First-principles data

r²SCAN+U run on ordered W0.5Mo0.5O3 [P21], (10-2) surface plane finished: E_surf = 0.44 J m-2
r²SCAN with HSE06 band edges run on ZnSiAsP [I212121], O substitutional on P, in the growth environment that most promotes this defect (remark: further charges may be stable) finished: defect formation energy of the +1 charge state for EF at the valence band edge = 1.14 eV, defect formation energy of the -1 charge state for EF at the valence band edge = 3.79 eV
r²SCAN run on CsTl(SO4)2 [R-3] finished: 3p-projected electron count per S site in the occupied bands = 1.2, occupied S 3p band centre relative to the VBM = -5.76 eV, 2p-projected electron count per O site in the occupied bands = 4.9, occupied O 2p band centre relative to the VBM = -2.59 eV
r²SCAN run on Sr3Ce2PaN6 [C2/m] (remark: without LO-TO splitting) finished: maximum zone-center phonon frequency (no LO-TO splitting) = 543 cm-1
r²SCAN+rVV10 run on Cs3Y3ZrSe8 [R-3m] finished: volume per atom = 32.9 Å³ per atom
r²SCAN run on La2Au4Zn3Sn [P-4m2] finished: reflectivity (450 nm) = 48 %, reflectivity (550 nm) = 62 %, reflectivity (633 nm) = 67 %, reflectivity (650 nm) = 67 %
r²SCAN run on CaYCuSeS2 [Cmcm] finished: maximum polar LO phonon wavenumber = 322 cm-1
r²SCAN+rVV10 run on C16H19BrO3S [P-1] finished: energy above the hull (EAH) = 164 meV per atom, E_coh = 4.72 eV per atom, mass per unit volume = 1.68 g/cc
r²SCAN run on IrPtSn2 [Pmma] finished: ħω_p = 6.16 eV, root-mean-square Fermi velocity = 8.75 ×10⁵ m/s, product of electrical resistivity ρ and carrier mean free path λ = 11.9 ×10⁻¹⁶ Ω m², lowest plasma frequency ωp = 5.08 eV, maximum plasma frequency = 6.68 eV, best-axis ρλ = 9.92 ×10⁻¹⁶ Ω m²
r²SCAN run on Zr5Sn3 [P63/mcm] finished: vibrational Helmholtz energy A_vib at 50 K = 27 meV per atom, vibrational Helmholtz energy A_vib at 100 K = 23 meV per atom, vibrational Helmholtz energy A_vib at 200 K = 3 meV per atom, vibrational Helmholtz energy A_vib at 298 K = -29 meV per atom, vibrational Helmholtz energy A_vib at 600 K = -169 meV per atom, vibrational Helmholtz energy A_vib at 1000 K = -415 meV per atom
HSE06 + SOC run on LaCuOTe [P4/nmm], CB electrons finished: Seebeck coefficient (1e+18 cm⁻³ doping, 600 K) = -588 μV/K, Seebeck coefficient (1e+19 cm⁻³ doping, 600 K) = -396 μV/K, Seebeck coefficient (1e+20 cm⁻³ doping, 600 K) = -242 μV/K, Seebeck coefficient (1e+21 cm⁻³ doping, 600 K) = -126 μV/K
r²SCAN+rVV10 run on Pm-3n Nb3Te(100) on Pnma InSbS3(001) finished: closest atomic contact across the interface = 2.38 Å, interface dipole Δ = -0.93 eV
r²SCAN run on Y2Cu2O2SeS [P4mm] finished: ordinary index of refraction no (E ⊥ c) = 2.665, refractive index for light polarized along the c axis = 2.448
r²SCAN run on Ti5C4N [R-3m] finished: 3d-projected electron count per Ti site in the occupied bands = 2.6, occupied Ti 3d band centre relative to EF = -3.58 eV, 2p-projected electron count per C site in the occupied bands = 3.3, occupied C 2p band centre relative to EF = -3.42 eV, 2p-projected electron count per N site in the occupied bands = 4.2, occupied N 2p band centre relative to EF = -4.95 eV
r²SCAN with HSE06 band edges run on calcio-olivine (Ca2SiO4), F substitutional on O, 4c site (0.04, 0.25, 0.7), most favorable growth conditions for this defect finished: defect formation energy E^f for a mid-gap Fermi level = 0.27 eV
r²SCAN+rVV10 with HSE06 band edges run on C2/m Lu2Si2O7(010) on R-3 ZnPdF6(12-32) finished: hole barrier from the film into the substrate = 2.43 eV, electron barrier from the substrate into the film = 5.25 eV
r²SCAN+rVV10 run on FeScAlCrTe6 [P21/m] finished: calculated Eg (direct) = 0.61 eV
r²SCAN run on PrPd2O4 [I41/a] finished: principal plasma energy ratio ħω_p,mid/ħω_p,max = 1, solar absorptance of a flat surface = 72 %, luminous transmittance in daylight (10 nm film) = 79 %, negative of the ratio of the real to the imaginary part of the permittivity at 633 nm = 0.00, reflectivity at 633 nm = 16 %, polarization contrast in reflectance at 633 nm = 11 points
r²SCAN run on CoPd8Zn2 [C2/m] finished: Co 3d projected DOS at the Fermi level (states/eV per Co atom) = 0.92, Pd 4d projected DOS at the Fermi level (states/eV per Pd atom) = 0.59, Zn 3d projected DOS at the Fermi level (states/eV per Zn atom) = 0.007
r²SCAN+rVV10 run on SnBi [P4/nmm] finished: ratio of absorption cross-section to particle volume for a small sphere suspended in water at wavelengths of 400 to 700 nm = 8.5 μm²/μm³, ratio of absorption cross-section to particle volume for a small sphere suspended in water at wavelengths of 700 to 1350 nm = 3.4 μm²/μm³
HSE06 + SOC run on HfNiSi [Pnma], valence-band holes finished: Seebeck coefficient (1e+18 cm⁻³ doping, 900 K) = -36 μV/K, Seebeck coefficient (1e+19 cm⁻³ doping, 900 K) = -35 μV/K, Seebeck coefficient (1e+20 cm⁻³ doping, 900 K) = -23 μV/K, Seebeck coefficient (1e+21 cm⁻³ doping, 900 K) = 49 μV/K
r²SCAN with HSE06 band edges run on LaV2O6(IO3) [Pbcm], vanadium interstitial, at the chemical potentials of the host's decomposition phases (remark: further charges may be stable) finished: defect formation energy E^f for a mid-gap Fermi level = 5.03 eV
HSE06 run on In2B2As3Sb [Fmm2], under an applied pressure of 1 GPa finished: DOS within ~0.2 eV of EF = 0.010 states/eV per atom
r²SCAN run on PtGe2 [Pnnm], (110) surface plane, t_film = 16.9 Å finished: E_surf = 0.99 J m-2